First-principles data

## NiAl$_5$(11-20) surface (space group P-3m1), 4.2 Å film
MACE-MPA-0 (machine-learned potential) results
surface energy per unit area: 1.12 J/m2

## Na$_2$Si$_2$O$_5$(001) surface (space group P2$_1$/c), terminated by Na over NaO
r²SCAN results
surface energy per unit area: 0.41 J/m2

## NaBC(0001) surface (space group P6$_3$/mmc)
r²SCAN results
remark: may be polar
surface energy per unit area: 1.77 J/m2

## orthorhombic Ba$_2$SiO$_4$(001) surface (space group Pnma)
r²SCAN results
surface energy per unit area: 0.65 J/m2

## Ni2Ga (space group P63/mmc), (11-22) surface, no spin
r²SCAN results
surface energy per unit area: 2.02 J/m2

## BaCdGa$_3$(101) surface (space group I-4m2)
r²SCAN results
surface energy per unit area: 0.82 J/m2

## monoclinic SrC$_2$(111) surface, terminated by C over Sr
r²SCAN results
surface energy per unit area: 0.45 J/m2

## Ba$_2$ThAg$_2$Se$_5$(010) surface (space group C2/m), 6.5 Å film
HSE06 results
surface energy per unit area: 0.68 J/m2

## PbZn$_{31}$O$_{16}$Se$_{16}$(30-1) surface (space group C2)
r²SCAN results
surface energy per unit area: 0.55 J/m2

## La5Sb4Te (space group Immm), (010) surface
r2SCAN+rVV10 results
surface energy per unit area: 0.67 J/m2

## ScAu(110) surface (space group Pm-3m), 19.0 Å film
HSE06 results
remark: doubtful: it includes the strain energy of another functional's geometry
surface energy per unit area: 1.20 J/m2

## YbNi$_4$Cd(100) surface (space group F-43m), terminated by half a plane of Yb over 2 Ni
r²SCAN results
surface energy per unit area: 1.78 J/m2

## BaPt$_2$Al$_2$(100) surface (space group P4/nmm), 6.6 Å film
PBEsol+SOC results
remark: doubtful: it includes the strain energy of another functional's geometry
surface energy per unit area: 0.97 J/m2

## LaAgInGa(110) surface (space group F-43m), 5.0 Å film
HSE06 results
remark: doubtful: it includes the strain energy of another functional's geometry
surface energy per unit area: 0.75 J/m2

## SrCuGa$_2$Al(100) surface (space group I-4m2), 4.2 Å film
r2SCAN+SOC results
surface energy per unit area: 1.00 J/m2

## NbV$_3$C$_2$(211) surface (space group Imma)
r2SCAN+rVV10 results
surface energy per unit area: 3.00 J/m2

## WFe$_2$ Laves phase(11-23) surface
r²SCAN results
surface energy per unit area: 3.02 J/m2

## ZrOS(221) surface (space group P2$_1$3)
r²SCAN results
surface energy per unit area: 0.95 J/m2

## α-Mg$_2$C$_3$(110) surface
r²SCAN results
surface energy per unit area: 0.98 J/m2

## AlB2-type CrB$_2$(10-11) surface (space group P6/mmm), no spin
r²SCAN results
surface energy per unit area: 0.91 J/m2

## ErGa6 (space group P4/nbm), (211) surface
r²SCAN results
remark: perhaps lowered by a distortion
surface energy per unit area: 0.85 J/m2

## TiMo$_8$(100) surface (space group I4/mmm), 9.4 Å film
HISS results
remark: doubtful: it includes the strain energy of another functional's geometry
surface energy per unit area: 3.97 J/m2

## Al(001) surface (space group P4$_1$32), 5.2 Å film
r²SCAN results
surface energy per unit area: 0.94 J/m2
experimental value: Al (Fm-3m): mean surface energy = 0.98 J/m²

## Ba$_4$InO(010) surface (space group Cmcm), terminated by 2 Ba over In
r2SCAN+rVV10 results
surface energy per unit area: 0.40 J/m2